Simulation summary

We ran DFT-PBEsol on CuGeF6 in R-3 and found that its conventional cell volume (hexagonal axes) is 286.3 Å³, its number of formula units Z is 3 and its volume per atom is 11.93 Å³.
We ran DFT-r2SCAN on paramelaconite (Cu4O3) and found that its volume of the unit cell (Z = 4) is 331.2 Å³ and its volume per atom is 11.83 Å³.
When Pb3MgPtTe5 (lead magnesium platinum telluride) in R3m is calculated with DFT-HSE06, the cell volume V (hexagonal axes, Z = 3) is 889.7 Å³.
When La5CS4 in C2/m is calculated with DFT-r2SCAN, the unit cell volume (20 atoms) is 495.8 Å³.
We ran DFT-PBEsol on La4ZrN5 (lanthanum zirconium nitride) in I4/m and found that its cell volume is 330.2 Å³ and its number of formula units Z is 2.
We ran DFT-HSE06 on the Ta-Ti-Nb-Mo compound Ta2TiNb3Mo10 in Amm2 and found that its cell volume V is 514.2 Å³ and its number of formula units Z is 2.
When Lu2InN3 in P-3m1 is calculated with PET-MAD-S 1.6 (machine-learned potential), the unit-cell volume (Z = 1) is 77.55 Å³.
When Li2SrSnSe4 (lithium strontium tin selenide) in I-42m is calculated with DFT-PBE, the cell volume V is 418.2 Å³, the number of formula units Z is 2 and the volume per atom is 26.14 Å³.
We ran SevenNet-l3i5 (machine-learned potential) on AlGa7N8 in F-43m and found that its unit cell volume is 743.0 Å³ and its number of formula units Z is 4.
We ran MACE-MPA-0 (machine-learned potential) on IrGe (iridium germanide) in Pnma and found that its unit cell volume is 127.5 Å³ and its number of atoms in the cell is 8.
We ran r²SCAN+D3(BJ) on GaSbSe2Te in P3m1 and found that its cell volume is 129.4 Å³, its number of atoms in the cell is 5 and its volume per atom is 25.89 Å³.
When In3Mo4N8 (indium molybdenum nitride) in Pmma is calculated with DFT-r2SCAN, the unit cell volume is 343.5 Å³ and the number of formula units Z is 2.
We ran DFT-PBEsol on DyCeFe2Si2 (dysprosium cerium iron silicide) in P4mm and found that its unit cell volume is 102.8 Å³, its number of formula units Z is 1 and its volume per atom is 17.14 Å³.
When the Gd-Na-In-Hg compound GdNaInHg in P4/nmm is calculated with DFT-PBE, the unit-cell volume (8 atoms) is 209.0 Å³.
When CrSi2 (chromium disilicide) in Fm-3m is calculated with PW91, the unit cell volume (12 atoms) is 188.3 Å³.
We ran DFT-r2SCAN on Cd2TeO5 in C2/c and found that its cell volume V (32 atoms) is 411.8 Å³.
We ran DFT-PBE on B2 CoBe and found that its unit cell volume is 17.42 Å³ and its number of atoms in the cell is 2.
When Ca2PbBr6 (calcium lead bromide) in C2/m is calculated with r²SCAN+rVV10, the unit-cell volume (18 atoms) is 599.0 Å³.
We ran r²SCAN+rVV10 on Ca2NiCl2 (calcium nickel chloride) in P-3m1 and found that its unit-cell volume is 126.2 Å³, its number of formula units Z is 1 and its volume per atom is 25.24 Å³.
We ran DFT-r2SCAN on NiAgIn in Cmcm and found that its unit cell volume (12 atoms) is 192.4 Å³.
We ran LAK on PbLaPSe in R3m and found that its volume of the unit cell (hexagonal axes, Z = 3) is 369.5 Å³.
We ran r²SCAN+rVV10 on Tl3BiPu3Se8 (thallium bismuth plutonium selenide) in R-3m and found that its cell volume V (hexagonal axes, Z = 3) is 1397 Å³.
We ran DFT-r2SCAN on CaB2H8 in Pmna and found that its conventional cell volume is 175.8 Å³, its number of atoms in the cell is 22 and its volume per atom is 7.990 Å³.
We ran r²SCAN+rVV10 on PdGeS3 in Cmc21 and found that its unit cell volume (20 atoms) is 428.2 Å³.
We ran DFT-r2SCAN on MgGaAlON2 in Cmc21 and found that its volume of the unit cell (Z = 4) is 271.0 Å³.
We ran DFT-PBEsol on ScZnSb (scandium zinc antimonide) in F-43m and found that its unit-cell volume (12 atoms) is 260.4 Å³.
When W8Al3C (tungsten aluminum carbide) in P422 is calculated with PET-OMat-S (machine-learned potential), the unit cell volume (Z = 1) is 175.3 Å³.
When rock-salt hafnium monocarbide is calculated with DFT-PBEsol, the unit cell volume is 97.65 Å³ and the number of atoms in the cell is 8.
We ran r²SCAN+rVV10 on WOSe in P3m1 and found that its conventional cell volume is 49.11 Å³ and its number of formula units Z is 1.
We ran DFT-r2SCAN on orthorhombic PtSi in Pnma and found that its cell volume (8 atoms) is 120.6 Å³.
When KTaF6 (potassium hexafluorotantalate) in R-3 is calculated with DFT-PBEsol, the unit cell volume (hexagonal axes, 24 atoms) is 566.8 Å³.
When Bi (bismuth) in Cmce is calculated with r²SCAN+rVV10, the conventional cell volume is 283.8 Å³, the number of atoms in the cell is 8 and the volume per atom is 35.48 Å³.